Within GGA-PBEsol, B2 PdIn is found to have a unit cell volume (2 atoms) of 34.24 Å³. rorisite (CaFCl) (P4/nmm) was studied in HSE, where its unit cell volume equals 104.4 Å³, its number of formula units Z equals 2 and its volume per atom equals 17.40 Å³. Within HSE06+D3, monoclinic CsGe₂Br₅ (P2₁/m) is found to have a unit cell volume (Z = 2) of 528.0 Å³ and a volume per atom of 33.00 Å³. rhombohedral calcium titanium oxide (R3m) was studied in SevenNet-l3i5 (machine-learned potential), where its unit cell volume (hexagonal axes) equals 179.6 Å³ and its number of atoms in the cell equals 15. Within r²SCAN, tetragonal MgCo₂Si (P4/mmm) is found to have a unit cell volume (Z = 1) of 47.08 Å³. Within r2SCAN+rVV10, HgTe2O5 (P21/c) is found to have a unit cell volume of 519.0 Å³, a number of atoms in the cell of 32 and a volume per atom of 16.22 Å³. Within HSE06+D3(BJ), trigonal Hf₂ZrSe₂Te₄ (P3m1) is found to have a unit cell volume (Z = 1) of 240.5 Å³ and a volume per atom of 26.72 Å³. PbZn2SnTe4 (Pmmm) was studied in PET-OMat-S (machine-learned potential), where its unit cell volume equals 236.2 Å³ and its number of atoms in the cell equals 8. tetragonal Mg₂SnSiN₄ (I4̄) was studied in MACE-MPA-0 (machine-learned potential), where its unit cell volume equals 201.8 Å³ and its number of formula units Z equals 2. Within r²SCAN, orthorhombic ScMgAl (Cmmm) is found to have a unit cell volume (Z = 4) of 242.6 Å³. Within PET-OMat-S (machine-learned potential), Z-phase NbCrN is found to have a unit cell volume (Z = 2) of 68.11 Å³ and a volume per atom of 11.35 Å³. beta-acetonitrile (methyl cyanide) was studied in HSE06+D3, where its unit cell volume equals 241.7 Å³ and its number of formula units Z equals 4. orthorhombic Rb₄Au₄Se₂TeS (Imm2) was studied in r²SCAN, where its unit cell volume equals 808.3 Å³, its number of atoms in the cell equals 24 and its volume per atom equals 33.68 Å³. TiTa2Co9 (P4/mmm) was studied in EAM (force field), where its unit cell volume (12 atoms) equals 149.3 Å³. hexagonal LaScNi₄ (P6/mmm) was studied in GGA-PBEsol, where its unit cell volume equals 97.76 Å³ and its number of atoms in the cell equals 6. Within HSE, rhombohedral In₃Ga₂P₂As₃ (R3m) is found to have a unit cell volume (hexagonal axes) of 754.4 Å³ and a number of formula units Z of 3. TiSe2 (R-3m) was studied in rev-vdW-DF2, where its unit cell volume (hexagonal axes, 18 atoms) equals 393.0 Å³. Within PET-OMat-S (machine-learned potential), FeCo2Rh (Pmm2) (remark: not the ground state) is found to have a unit cell volume (Z = 1) of 48.30 Å³. Within GGA-PBE, tetragonal BaRu₄Si₂B₂ (P4̄) is found to have a unit cell volume of 283.0 Å³ and a number of atoms in the cell of 18. BaAu3Ag2 (P6/mmm) was studied in TM, where its unit cell volume (6 atoms) equals 129.2 Å³ and its volume per atom equals 21.54 Å³. monoclinic ScHOSe (P2₁/m) was studied in HSE, where its unit cell volume (Z = 2) equals 114.8 Å³. cubic Sn₁₆OTe₁₅ (Im3̄m) was studied in HSEsol, where its unit cell volume (Z = 2) equals 1903 Å³ and its volume per atom equals 29.73 Å³. Within r²SCAN, In4NP3 (P3m1) is found to have a unit cell volume of 184.6 Å³, a number of formula units Z of 1 and a volume per atom of 23.08 Å³. CsCl-type MnHg (Pm3̄m) was studied in PET-OMat-S (machine-learned potential) (remark: not the ground state), where its unit cell volume (2 atoms) equals 36.97 Å³.